At the r2SCAN level, ScHfIr2 (space group P4/mmm) shows a computed bandgap of 0.00 eV.

At the HSE06 level, Au3SiP7 (space group P2_1/m) shows a computed bandgap of 0.25 eV.

According to r2SCAN, LaPt4Al3 (space group R-3m) (under biaxial strain of +2.25% in the (11-20) plane, other dimensions fixed) has a computed bandgap of 0.00 eV.

According to HSE06, the (110) surface of Mg2GeO4 (space group Pbam) (8.9 Å thick film) has a computed bandgap of 3.12 eV. Experiment gives Mg2GeO4 (spinel, Fd-3m) an optical gap of 5.1 eV (film, spectroscopic ellipsometry).